First-principles data

Cu(NH3)2Br (No. 15), (010) surface, terminated by 2 H over H2Br, from the bulk band edges | r2SCAN+rVV10 | CBM depth below vacuum: 1.57 eV
YPd (Cmcm), (110) surface, ending in Y over Pd | r²SCAN | work function Φ: 2.54 eV
1L-bismuth oxyiodide/1L-MoSi2N4 | HSE06 with r2SCAN's spin-orbit shift | calculated band gap Eg of MoSi2N4: 2.396 eV | calculated band gap Eg of BiOI: 2.015 eV
Rb3MnSc2S6 (C2/m) | r²SCAN | heat of formation: -1.67 eV per atom
CaLaPS (No. 160), at 300 K | r2SCAN+rVV10 | third-order force as a percentage of the second-order force for classical thermal displacements: 16 | percentage of the inverse lifetime of heat-carrying phonons due to four-phonon collisions: 7 | tunnelling contribution as a percentage of thermal conductivity: 1
C17H13BrN4O2 (P-1) | r2SCAN+rVV10 | distance to the convex hull: 242 meV/atom | E_coh per atom: 5.19 eV per atom | density: 1.77 g/cc
Mn2PdO6 (No. 162), at 300 K | r2SCAN+U+rVV10 | wavenumber below which vibrational modes carry 50% of the heat current: 114 cm^-1 | wavenumber below which vibrational modes carry 90% of the heat current: 267 cm^-1
gadolinium oxyfluoride (No. 166), at 300 K | r²SCAN | frequency below which phonons contribute 50% of κL in 100 nm grains: 94 cm^-1 | frequency below which phonons contribute 90% of κL in 100 nm grains: 231 cm^-1
Ca3Sb2O (No. 63) | r2SCAN+rVV10 | particle elongation (Gibbs–Wulff construction): 1.03 | flatness of the Wulff polyhedron: 1.17 | area fraction of the dominant facet family in the Wulff shape: 28 % | weighted surface energy γ̄ (Wulff shape): 0.75 J/m2 | energy of formation for a particle 5 nanometres in size: -1.612 eV per atom | Wadell sphericity of the Wulff polyhedron: 0.94
Mn5Si3-type Y5Si3(0001)/rhombohedral potassium lanthanum sulfide (0001) stack | r2SCAN+rVV10 (remark: this method failed a lab check: work of separation) | separation work: 1.10 J/m2
Ti2Tl (No. 139) | MACE-MPA-0 (machine-learned potential) | lowest ω_opt(Γ) (< 0 if imaginary): 127.3 cm^-1
MnCoGe4 (I4/m) | r²SCAN (remark: metallic, and in good metals electrons carry most of the heat) | K/G: 1.66 | compressional wave velocity: 4.93 km s⁻¹ | transverse sound velocity: 2.85 km s⁻¹ | average sound velocity: 3.16 km s⁻¹ | Debye temperature: 381 K | amorphous limit of the lattice thermal conductivity: 0.97 W m-1 K-1
ZrPt5Si (No. 123) | r²SCAN | absorptive part of the interband relative permittivity at 3 eV: 24 | absorptive part of the interband relative permittivity at 5 eV: 11
C10H8Cl2Cu2N2 (P21/c) | r2SCAN+rVV10 | electron occupation of the 2p subshell per carbon atom: 2.6 | occupied C 2p band center relative to the valence band maximum: -6.27 eV | electron occupation of the 3p subshell per chlorine atom: 5.6 | occupied Cl 3p band center relative to the valence band maximum: -4.32 eV
Al5As3S3 (Pmm2), Mg on Al's site, site 2g at 0 0.35 0.03 | r2SCAN with HSE06 band edges (remark: further charges may be stable) | unpaired electron count at charge 0: 1 | unpaired electron count at charge -1: 0.00
samarium oxyfluoride (No. 166), point defect Zr_Sm | r2SCAN with HSE06 band edges | FWHM at 300 K of the luminescence from hole capture by a centre of charge 0: 0.69 eV
a-Sn33.33O66.67 (at.%), point defect Ti_Sn, mean over sites | HSE06 (remark: this method missed its lab check; a learned potential made the glass; only 1 of 6 sites gave a value) | vertical charge transition level above the VBM, charge 0 to +1: -0.20 eV | energy separation from the vertical 0 → +1 level up to the conduction band edge: 2.62 eV
NaCuSn3 (No. 107) | r²SCAN | calculated band-gap energy: 0.00 eV
NiTeO (No. 129), point defect N_O, 25% N | r²SCAN | density of states N(E) averaged over approximately EF ± 0.4 eV: 0.651 states/eV per atom
La6Bi2Sb3Te (No. 12) | r2SCAN+rVV10 | elastic stiffness constant C11: 132 GPa | elastic stiffness constant C12: 17.3 GPa | elastic stiffness constant C13: 21.4 GPa | elastic stiffness constant C22: 98.5 GPa | elastic stiffness constant C23: 55.4 GPa | elastic stiffness constant C33: 93.2 GPa
Rb6Si2O7 (No. 14), at 300 K | r²SCAN | lattice contribution to the thermal conductivity along b within one grain of size 100 nm: 0.66 W m-1 K-1 | c-axis lattice thermal conductivity of a single 100 nm grain: 0.61 W m-1 K-1
Tl2Co3F8 (No. 12) | r2SCAN+U+rVV10 | Bader volume averaged over Tl sites: 31.9 Å^3 | Bader volume averaged over Co sites: 9.3 Å^3 | Bader volume averaged over F sites: 14.5 Å^3
BiAuSe2 (No. 166) | r2SCAN+rVV10 | in-plane (ab) hole effective mass: 1.0 m_0 | mh* along c: 0.47 m_0
La4RhAl12 (Im-3m) | r²SCAN | electron occupation of the 5d subshell per lanthanum atom: 2.8 | normalized first moment of the occupied La 5d projected density of states about EF: -2.21 eV | electron occupation of the 4f subshell per lanthanum atom: 0.1 | normalized first moment of the occupied La 4f projected density of states about EF: -1.33 eV | electron occupation of the 4d subshell per rhodium atom: 8.5 | normalized first moment of the occupied Rh 4d projected density of states about EF: -2.67 eV
ScCu4Si2 (P42/mnm) | r²SCAN | Bader volume averaged over Sc sites: 11.1 Å^3 | Bader volume averaged over Cu sites: 12.6 Å^3 | Bader volume averaged over Si sites: 16.5 Å^3
NiPd4 (No. 139) | r2SCAN + spin-orbit coupling | spin magnetization μ₀M: 0.34 T
Sc2HfRh3 (No. 65) | r²SCAN | ρλ along the worst axis: 10.9 ×10⁻¹⁶ Ω m²
Y2Zn3Sn (No. 25) | r²SCAN | volume per atom: 21.4 A^3/atom
rocksalt scandium arsenide (No. 225) | r²SCAN | volume-normalized absorption cross section of a small nanosphere in water (400–700 nm): 12 μm²/μm³ | volume-normalized absorption cross section of a small nanosphere in water (700–1350 nm): 3.6 μm²/μm³
MoWO4 (No. 113) | LDA | volume per atom: 10.8 A^3/atom
RbFeOsP2 (No. 119) | r²SCAN | Vzz(Rb): -4.46 ×10²¹ V/m² | asymmetry parameter of the electric field gradient at Rb: 0.01 | size of the Rb NMR quadrupolar coupling CQ: 14.4 MHz | frequency of the uppermost Rb NQR line: 7.20 MHz
Tl3ScPu2Se6 (No. 12) | r2SCAN+rVV10 | calculated band-gap energy: 0.86 eV